{"formula": "Zn3AsI3", "sg": "Pm", "xc": "hybrid DFT (HSE06)", "calculated band-gap energy [eV]": 2.51}
{"formula": "Tl2YUS4", "sg": "P2/m", "xc": "r2SCAN+rVV10", "calculated band-gap energy [eV]": 0.21}
{"formula": "L12 YbPd3", "xc": "DFT (r2SCAN)", "calculated band-gap energy [eV]": 0.00}
{"formula": "V3Fe4", "sg": "I4/mmm", "case": "biaxially strained by +2% in the (001) plane, cell otherwise fixed", "xc": "DFT (r2SCAN)", "remark": "doubtful", "calculated band-gap energy [eV]": 0.00}
{"formula": "Ta3B4", "sg": "Immm", "xc": "r2SCAN+rVV10+SOC", "calculated band-gap energy [eV]": 0.00}
{"formula": "TiPoO4", "sg": "P2_1", "xc": "r2SCANh", "calculated band-gap energy [eV]": 3.37}
{"formula": "ScRhS", "sg": "F-43m", "xc": "hybrid DFT (HSE06)", "calculated band-gap energy [eV]": 0.32}
{"formula": "BaLa3Ga4", "sg": "Pmm2", "xc": "r2SCAN+rVV10", "calculated band-gap energy [eV]": 0.00}
{"formula": "Lu2ZrS5", "sg": "C2/m", "xc": "hybrid DFT (HSE06)", "calculated band-gap energy [eV]": 2.22}
{"formula": "Ag3Sn", "sg": "P6_3/mmc", "xc": "hybrid DFT (HSE06)", "calculated band-gap energy [eV]": 0.00, "expt.": "Ag3Sn (Pmmn): band gap 0 eV (a metal, no gap)"}
{"formula": "GaAl4P5", "sg": "Cmc21", "xc": "DD-r2SCANH with spin-orbit coupling", "calculated band-gap energy [eV]": 2.76}
{"formula": "CmH2I", "sg": "R-3m", "xc": "hybrid DFT (HSE06)", "calculated band-gap energy [eV]": 2.51}
{"formula": "Ca2LaMg2Si2O8(AsO4)", "sg": "I41/acd", "xc": "hybrid DFT (HSE06)", "calculated band-gap energy [eV]": 5.04}
{"formula": "Pa2S3", "sg": "Pnma", "xc": "DFT (r2SCAN)", "calculated band-gap energy [eV]": 0.00}
{"formula": "ZrSnSeS3", "sg": "Pmn2_1", "xc": "hybrid DFT (HSE06)", "calculated band-gap energy [eV]": 0.78}
{"formula": "KBeF3", "sg": "P2_12_12_1", "xc": "hybrid DFT (HSE06)", "calculated band-gap energy [eV]": 9.40}